Computed values

optB86b-vdW run on theta-Fe4Al13 (C2/m) finished: mean atomic volume = 14.2 Å^3/atom
r2SCAN+rVV10 run on MgNb2O6(100)/MgTiO3(01-12) interface finished: work of separation = 1.67 J/m², shortest interatomic distance across the interface = 1.93 Å, dipole-induced potential shift at the interface = -1.28 eV
r2SCAN+rVV10 run on C22H44N2O4 (P-1) finished: mean atomic volume = 7.6 Å^3/atom
r2SCAN+rVV10 run on 3R-Nb2CS2 finished: Nb 4d orbital occupancy per atom = 3.9, C 2p orbital occupancy per atom = 3.2, occupied C 2p band center relative to the Fermi level = -4.59 eV, S 3p orbital occupancy per atom = 4.4, occupied S 3p band center relative to the Fermi level = -3.41 eV
r2SCAN+rVV10 run on KBa2NpS5 (Immm) finished: magnitude of e²qQ/h at the Ba site = 41.1 MHz, highest NQR transition frequency for Ba = 20.7 MHz
DFT-r2SCAN run on Nb4InSiC2 (P-6m2) finished: L* (CIELAB colour) = 76, a* = 0.00, CIELAB b* (+ yellow, − blue) = 3, C* value in CIELAB color space = 3
DFT-r2SCAN run on Hf2Ni2Cu2InAl (P-4m2) finished: resistivity × MFP, worst axis = 18.8 ×10⁻¹⁶ Ω m²
r2SCAN+rVV10 run on Pb6O4(BO3)(NO3) (Pmmn), (011)-oriented surface, outermost layer O, subsurface O finished: Δz of surface O (positive away from the slab center) = -0.25 Å
DFT-r2SCAN run on Ca4MgAg5 (P4/mmm) finished: elastic stiffness C11 = 61.9 GPa, elastic stiffness C12 = 36.2 GPa, elastic stiffness C13 = 34.0 GPa, elastic stiffness C33 = 66.2 GPa, elastic stiffness C44 = 19.7 GPa, elastic stiffness C66 = 27.3 GPa
DFT-HSE06 run on CsRbHOCl (P1) finished: computed electronic band gap = 4.80 eV
DFT-r2SCAN run on gamma-TiCu (P4/nmm) finished: G-modulus = 67 GPa, Young's modulus = 175 GPa; vs experiment: TiCu (amorphous): Young's modulus = 98.1 GPa
r2SCAN+rVV10 run on Cu2OsCl6 (R-3) finished: enthalpy of formation = -0.68 eV/atom
r2SCAN+rVV10 with HSE06 band edges run on 1L SnSe/Bi(0001) (remark: this method failed a lab check: a barrier's change between two contacts, against spectra) finished: barrier height Φ_Bn = 0.798 eV, barrier height Φ_Bp = 0.747 eV
r2SCAN with spin–orbit coupling run on Cs4CdU3O12 (Im-3m) finished: E_g (r2SCAN+SOC) = 1.59 eV
r2SCAN+rVV10 with HSE06 band edges run on PtIn2(111) contact to rhombohedral InSe(0001) (remark: this method failed a lab check: a barrier's change between two metals on one substrate) finished: barrier height Φ_Bn = -0.26 eV, barrier height Φ_Bp = 1.38 eV
rev-vdW-DF2 run on Cu2ZnGeS2Se2 (Fmm2) (remark: doubtful: it includes the strain energy of another functional's geometry) finished: enthalpy of formation = -0.43 eV/atom
DFT-r2SCAN run on Ni2Sc3B2N3 (I4/mmm) finished: bare conduction-electron plasma energy E_p = 3.95 eV, lowest bare plasma energy over all polarisations = 2.82 eV, lowest bulk plasmon energy = 11.63 eV, solar absorptance of an opaque sample = 58 %, light transmittance τ_v of a 10 nm layer = 46 %, width of the hyperbolic region = 0.00 eV
r2SCAN with HSE06 band edges run on beta-BaCu4S3, Va_Cu defect, Wyckoff site 8f, x = 0, y = 0.09, z = 0.52, optimal growth conditions for forming this defect (remark: The perfect crystal gains by a distortion that a defect or a carrier set off in another calculation, so it is probably unstable at 0 K, and these numbers are for the undistorted form) finished: defect formation energy of the 0 charge state for E_F at the valence band edge = 0.29 eV, defect formation energy of the -1 charge state for E_F at the valence band edge = 0.31 eV
DFT-r2SCAN run on Y6InGa2 (Immm) finished: nearest-neighbour Ga–Ga distance = 2.53 Å, Y–Ga nearest-neighbor distance = 2.88 Å, Y–In nearest-neighbor distance = 3.20 Å
DFT-HSE06 run on Li2ThBi2 (P-3m1), under 1 GPa finished: volume change = -2.361 %
DFT-PBEsol run on Ag8SF6 (R-3), (10-10) biaxial strain, ε = +0.5% finished: minimum optical phonon frequency ω_min at the Γ point (imaginary modes negative) = 29.48 cm^-1
DFT-r2SCAN run on monoclinic bismuth trioxide, +2% uniaxial strain parallel to [100] finished: longest Bi bond length in the first coordination shell = 2.868 Å, mean transverse normal strain = -0.878 %
DFT-r2SCAN run on Ag2Hg7P8Br6 (C2/m) finished: elastic stiffness C11 = 73.5 GPa, elastic stiffness C12 = 29.1 GPa, elastic stiffness C13 = 43.0 GPa, elastic stiffness C22 = 86.6 GPa, elastic stiffness C23 = 49.6 GPa, elastic stiffness C33 = 70.0 GPa
DFT-r2SCAN run on CsAu2F3 (Immm) finished: minimum optical phonon frequency ω_min at the Γ point (imaginary modes negative) = -43.63 cm^-1